Simulation summary

Compound, Symmetry, Method, Vzz(V) [×10²¹ V/m²], (Vxx − Vyy)/Vzz at the V site, Magnitude of the V quadrupole coupling constant [MHz], Highest V NQR frequency [MHz]
titanium vanadium boride (Ti4VB6), Cmmm, DFT-r2SCAN, -3.55, 0.80, 4.46, 0.890